Simulation summary

| Formula | Space group | Theory | Remark | Result |
|---|---|---|---|---|
| PbSnS2 | R-3m | MACE-MPA-0 (machine-learned potential) | - | cell volume V (hexagonal axes) 314.1 Å³; number of formula units Z 3; volume per atom 26.18 Å³ |
| Re4As6S3 | R3m | DFT (PBEsol) | - | cell volume V (hexagonal axes, Z = 3) 720.3 Å³ |
| Na2LiSbSe4 | I-4 | PET-OMat-S (machine-learned potential) | - | cell volume 461.5 Å³; number of atoms in the cell 16 |
| Li3Zr3TiNi4In3Pb | Cm | hybrid DFT (HSE06) | - | cell volume V 483.0 Å³; number of atoms in the cell 30 |
| Hg2SeTe | R3m | Stillinger-Weber (force field) | - | unit cell volume (hexagonal axes) 740.1 Å³; number of formula units Z 6 |
| Li4Pd2TlGe | P-4m2 | DFT (r2SCAN) | - | cell volume V (Z = 1) 120.7 Å³ |
| TaW2Ti | C2/m | EAM (force field) | - | unit-cell volume 133.8 Å³; number of formula units Z 2; volume per atom 16.72 Å³ |
| zinc-blende ZnS | F-43m | AM05 | - | volume of the unit cell (8 atoms) 155.2 Å³ |
| LiCa7Sn4Se16 | C2/m | DFT (r2SCAN) | - | cell volume (56 atoms) 1581 Å³; volume per atom 28.24 Å³ |
| NaSe | P-1 | DFT (PBEsol) | - | unit cell volume (4 atoms) 108.6 Å³; volume per atom 27.14 Å³ |
| Zr2V3Ru | P6_3/mmc | DFT (PBEsol) | - | cell volume V 192.4 Å³; number of formula units Z 2; volume per atom 16.03 Å³ |
| Mg5Pd2 | P6_3/mmc | DFT (r2SCAN) | - | unit cell volume (Z = 4) 528.6 Å³; volume per atom 18.88 Å³ |
| Ti4Ta4SeS3 | I4mm | rVV10 | - | volume of the conventional unit cell 429.8 Å³; number of atoms in the cell 24 |
| TaCo | Pmma | r2SCAN+rVV10 | - | volume of the conventional unit cell (Z = 2) 55.04 Å³; volume per atom 13.76 Å³ |
| Ra4GeTe2 | I-42d | r2SCAN+rVV10 | - | cell volume V (28 atoms) 1201 Å³ |
| MgTiTe2 | P6_3/mmc | mBEEF | - | unit cell volume (8 atoms) 188.4 Å³ |
| CsRbPtI6 | F-43m | DFT (PBEsol) | - | unit cell volume (36 atoms) 1413 Å³ |
| Tl2GeBr6 | P-3m1 | rev-vdW-DF2 | - | cell volume V 276.9 Å³; number of atoms in the cell 9 |
| LiInSnTe3Se | P1 | PET-OMAD-S (machine-learned potential) | - | cell volume V 221.2 Å³; number of formula units Z 1; volume per atom 31.61 Å³ |
| Mg2ScPt3 | P4/mmm | HSE12 | - | cell volume 97.59 Å³; number of atoms in the cell 6 |
| HgIn(CO3)2 | R-3 | DFT (r2SCAN) | - | unit-cell volume (hexagonal axes) 392.4 Å³; number of formula units Z 3 |
| W2Sb3O9(BO3) | P1 | DFT (r2SCAN) | - | cell volume V (Z = 1) 275.0 Å³ |
| LiPdCrF6 | P-31c | DFT (PBE) | - | unit cell volume (18 atoms) 216.4 Å³ |
| monoclinic NiP2 | - | PET-OMAD-S (machine-learned potential) | - | unit cell volume 172.2 Å³; number of formula units Z 4 |
| Th3P4-type La3S4 | - | DFT (PBE) | - | unit-cell volume (28 atoms) 668.6 Å³ |
| MnFe5Ni2 | P4_2/mmc | DFT (r2SCAN) | - | cell volume (Z = 2) 189.7 Å³; volume per atom 11.86 Å³ |
| ordered AlSe0.2S0.8 | Immm | DFT (r2SCAN) | - | unit cell volume (20 atoms) 355.5 Å³; volume per atom 17.78 Å³ |
| LiScPdGe | F-43m | DFT (PBEsol) | - | volume of the unit cell 239.3 Å³; number of formula units Z 4 |
| zinc-blende BP | F-43m | rVV10 | - | unit cell volume (8 atoms) 95.63 Å³ |
| antiperovskite Li3OBr | Pm-3m | MACE-MPA-0 (machine-learned potential) | - | cell volume (5 atoms) 64.03 Å³; volume per atom 12.81 Å³ |
| Pd6In3Mg2Ga | Cmmm | SevenNet-l3i5 (machine-learned potential) | doubtful: it relaxed to a cell whose proportions differ from the given one's by over 8% | volume of the conventional unit cell 406.3 Å³; number of formula units Z 2 |
| Al3As2Sb | I-4m2 | DFT (r2SCAN) | - | cell volume V (Z = 2) 299.6 Å³ |